DFT results

Task: estimate the r2SCAN result for VIr in Cmmm.
Answer: convex hull distance ΔE_hull 20 meV/atom, energy of cohesion 6.48 eV atom⁻¹, Fermi-level density of states 0.35 per eV per atom, γ_band 1.68 mJ/(mol K²), density ρ 14.75 g cm⁻³ and SOC-corrected formation energy -0.582 eV atom⁻¹

Task: estimate the r2SCAN result for AuInGa4 in C2/m.
Answer: convex hull distance ΔE_hull 114 meV/atom, energy of cohesion 2.88 eV atom⁻¹, Fermi-level density of states 0.38 per eV per atom, γ_band 5.46 mJ/(mol K²), density ρ 8.41 g cm⁻³ and SOC-corrected formation energy -0.027 eV atom⁻¹

Q: What does r2SCAN give for cubic Mg3B7O13Br?
A: The heat capacity at 50 K and constant volume is 36 J/(mol K), the heat capacity at 100 K and constant volume is 94 J/(mol K), the heat capacity at 200 K and constant volume is 221 J/(mol K), the heat capacity at 298 K and constant volume is 319 J/(mol K), the heat capacity at 600 K and constant volume is 485 J/(mol K) and the heat capacity at 1000 K and constant volume is 552 J/(mol K).

Task: estimate the r2SCAN result for La2AgGa3Al4 in P-4m2.
Answer: convex hull distance ΔE_hull 13 meV/atom, energy of cohesion 3.88 eV atom⁻¹, Fermi-level density of states 0.23 per eV per atom, γ_band 5.4 mJ/(mol K²) and density ρ 5.68 g cm⁻³

Q: What does PET-OMAD-S (machine-learned potential) give for WIr3 in Pm-3m?
A: The wavenumber of the lowest-lying optical phonon at the Brillouin zone centre (negative if imaginary) is 110.1 cm-1, the linear CTE α_avg (300 K) is 7.199 ppm/°C, the overall Grueneisen parameter (T = 300 K) is 2.667, the heat capacity at constant pressure (300 K) is 97.68 J/(mol K) and the entropy at 298.15 K is 143.48 J/(mol K).

Task: estimate the r2SCAN result for Mg6AgZn2 in P-3m1.
Answer: convex hull distance ΔE_hull 66 meV/atom, energy of cohesion 1.84 eV atom⁻¹, Fermi-level density of states 0.28 per eV per atom, γ_band 6.03 mJ/(mol K²) and density ρ 3.72 g cm⁻³

Q: What does r2SCAN give for Ag9InAl2 in P4/mmm?
A: The convex hull distance ΔE_hull is 36 meV/atom, the energy of cohesion is 2.98 eV atom⁻¹, the Fermi-level density of states is 0.30 per eV per atom, the γ_band is 8.4 mJ/(mol K²) and the density ρ is 9.17 g cm⁻³.

Q: What does PBEsol give for TiSi in Cmcm?
A: The wavenumber of the lowest-lying optical phonon at the Brillouin zone centre (negative if imaginary) is 189.7 cm-1, the linear CTE α_avg (300 K) is 7.636 ppm/°C, the overall Grueneisen parameter (T = 300 K) is 1.450, the heat capacity at constant pressure (300 K) is 42.82 J/(mol K) and the entropy at 298.15 K is 40.36 J/(mol K).
In the lab, TiSi (Pnma) shows a heat capacity of 45.4 J/(mol K) (298 K). In the lab, TiSi (orthorhombic, Pnma) shows a linear thermal expansion coefficient of 8.82 10⁻⁶/K and a standard entropy of 49 J/(mol K) (298 K).